Calculated properties

HSE06 gives Sc4AsSbBi2 in P2/m a volume of the conventional unit cell of 198.4 Å³, a number of formula units Z of 1 and a volume per atom of 24.80 Å³.

r²SCAN+U gives tetragonal NaSmVO4 in P-42_1m a volume of the conventional unit cell of 345.2 Å³, a number of atoms in the cell of 28 and a volume per atom of 12.33 Å³.

vdW-DF predicts that tetragonal CsKRb2I2Br2 in I-4m2 has a volume of the conventional unit cell of 764.3 Å³ and a number of formula units Z of 2.

SG4 predicts that tetragonal Ti3MoRh2 in P4/mmm has a volume of the conventional unit cell of 88.50 Å³ and a number of atoms in the cell of 6.